First-principles data

Crystal; Space group; System; Method; Remark; Result
monoclinic AlNbO4; C2/m; -; r2SCAN; -; atomic volume 11.8 Å³/atom
CdAgCsO₂; No. 12; -; MACE-MPA-0 (machine-learned potential); -; E_form -0.90 eV per atom
AgPdO₂; No. 47; (001)-plane biaxial strain: -1%; r2SCAN; -; lowest zone-center optical phonon frequency (negative if imaginary) 111.2 1/cm
NiₓCu₁₋ₓWO₄ (x = 0.25); No. 13; random substitutional alloy; HSE06; The cell didn't keep the structure that is given, since it was strained by 5%, so its values are those of a distorted form; computed electronic band gap 3.15 eV